formula	symmetry	functional	remark	result
ScNi12Sn3	P4/mmm	r2SCAN meta-GGA	-	energy above hull 23 meV/atom; cohesive energy 4.54 eV/atom; states at Fermi level 0.58 per eV per atom; unenhanced Sommerfeld coefficient 21.9 mJ/(mol K²); density 9.17 g/cm³; formation energy with spin-orbit coupling -0.186 eV/atom
orthorhombic YSb2	Pnma	r2SCAN+rVV10	-	energy above hull 59 meV/atom; cohesive energy 4.19 eV/atom; states at Fermi level 0.55 per eV per atom; unenhanced Sommerfeld coefficient 3.87 mJ/(mol K²); density 6.74 g/cm³; formation energy with spin-orbit coupling -0.880 eV/atom
TiPd3Cu	Cmcm	r2SCAN meta-GGA	-	energy above hull 31 meV/atom; cohesive energy 4.67 eV/atom; states at Fermi level 0.40 per eV per atom; unenhanced Sommerfeld coefficient 4.70 mJ/(mol K²); density 10.04 g/cm³
melt-quenched amorphous Fe56B20P24	-	r2SCAN meta-GGA	a learned potential made the glass	vibrational entropy at 300 K 2.75 k_B per atom; zero-point energy 54.7 meV/atom